Calculated properties

CsAgCdTe2 [I-4m2]; r²SCAN+rVV10; cell volume 331.3 Å³; number of formula units Z 2; volume per atom 33.13 Å³
Sc2In3 [P4/m]; r2SCAN; cell volume V (10 atoms) 225.9 Å³; volume per atom 22.59 Å³
TiTa2Sn2C2 [P-3m1]; r2SCAN; unit cell volume 116.0 Å³; number of formula units Z 1
Sr2Y2O5 [C2/m]; PBEsol; volume of the conventional unit cell 283.0 Å³; number of formula units Z 2
BaCaGa4O8 [Imm2]; PBEsol; unit cell volume 387.3 Å³; number of atoms in the cell 28
YSnI [P4/nmm]; r2SCAN; volume of the unit cell (6 atoms) 188.0 Å³; volume per atom 31.33 Å³
A15 V3Ge [Pm-3n]; PBEsol; cell volume V 104.1 Å³; number of atoms in the cell 8
MgAgAs-type LuAuSn; rSCAN; unit cell volume 288.7 Å³; number of formula units Z 4
B2 PdAl [Pm-3m]; PET-OMAD-S (machine-learned potential); cell volume V 28.15 Å³; number of atoms in the cell 2
Cu3Pd [R-3m]; PBEsol; unit cell volume (hexagonal axes) 148.5 Å³; number of atoms in the cell 12
Ag2HBr4 [P-1]; r²SCAN+rVV10; volume of the unit cell 350.1 Å³; number of formula units Z 2
rock-salt ScN; PBE; unit cell volume (8 atoms) 91.78 Å³; volume per atom 11.47 Å³
Y3Ru2Sn [P4/mmm]; PBEsol; cell volume (6 atoms) 126.8 Å³
Ac3SbSe3 [R3c]; r²SCAN+rVV10; volume of the conventional unit cell (hexagonal axes, 42 atoms) 1301 Å³
CdIn2PbO6 [R3]; LDA; cell volume (hexagonal axes, 30 atoms) 388.2 Å³
Hg2SnSiAs4 [I-4]; LDA; volume of the conventional unit cell 406.9 Å³; number of formula units Z 2
Rb2PdSe2 [Immm]; SevenNet-l3i5 (machine-learned potential); unit cell volume (Z = 2) 307.0 Å³
Mg2La2Cu2Si3Ge [C2]; r²SCAN+SOC; cell volume (20 atoms) 386.4 Å³
CuMnInSe3 [P-4]; r²SCAN+rVV10; volume of the unit cell 582.5 Å³; number of formula units Z 4
delta-LiAlO2; r2SCAN; conventional cell volume 124.6 Å³; number of atoms in the cell 16
MgSnSTe [P4/mmm]; MACE-MPA-0 (machine-learned potential); unit cell volume (Z = 1) 104.1 Å³
ZrTaTi2V2Ru2 [P-4m2]; HSEsol; volume of the unit cell (8 atoms) 125.0 Å³; volume per atom 15.63 Å³
Rh2TiSn [I4/mmm]; OFR2; unit cell volume 122.6 Å³; number of atoms in the cell 8
V3Li [Cmmm]; PBEsol; volume of the conventional unit cell (8 atoms) 108.4 Å³
Ba2Pd2Ge [Fdd2]; r2SCAN; conventional cell volume (40 atoms) 1051 Å³
CdZn4Se5 [I-4m2]; MACE-MPA-0+D3(BJ) (machine-learned potential); volume of the unit cell 478.4 Å³; number of formula units Z 2
monoclinic In2Ge2O7; MACE-MPA-0 (machine-learned potential); cell volume V (22 atoms) 296.5 Å³; volume per atom 13.48 Å³
Mg3ScO4 [Pm-3m]; r2SCAN; cell volume V 80.08 Å³; number of atoms in the cell 8
Hf2PdTe6 [R-3]; LDA; conventional cell volume (hexagonal axes, 27 atoms) 726.3 Å³; volume per atom 26.90 Å³
Ho3Pa3Hf2O16 [Im-3m]; HSE06; unit cell volume (96 atoms) 1169 Å³
Lu2Mo2C3 [C2/m]; SevenNet-l3i5 (machine-learned potential); unit cell volume 198.7 Å³; number of formula units Z 2
Ca4S3OCl4 [C2]; HSE06+D3; unit-cell volume (24 atoms) 546.3 Å³